DFT results

Crystal, Symmetry, Method, Result
Ra3Tc2O8, R-3m, DFT (r2SCAN), electron mass (in the ab plane) 3.3 m_e; electron mass (along c) 3.3 m_e
Y5Sb4, P63/mcm, r2SCAN+rVV10, "electrons per atom (filled shells, Y 4d) 2.2; band centre from the Fermi level (filled shells, Y 4d) -2.31 eV; electrons per atom (filled shells, Sb 5s) 1.5; band centre from the Fermi level (filled shells, Sb 5s) -9.82 eV; electrons per atom (filled shells, Sb 5p) 3.7; band centre from the Fermi level (filled shells, Sb 5p) -3.09 eV"
Ti6Ga2BC, Fm-3m, rVV10, formation energy -0.48 eV/atom
AlCrF6, Fm-3m, r2SCAN+DMFT at 600 K, mean lasting moment of the Cr atoms by DMFT 2.93 μB